Calculated properties

V$_4$Ir$_2$CN (P-3m1, no. 164) / r2SCAN meta-GGA / unscreened plasma energy of the conduction electrons: 4.81 eV / lowest principal unscreened plasma frequency: 3.49 eV / lowest plasmon energy ħω_pl: 12.25 eV / −Re(ε)/Im(ε) at a wavelength of 633 nm: 0.08 / solar absorptivity of the opaque material: 33 % / visible light transmittance of a 10 nm film: 11 %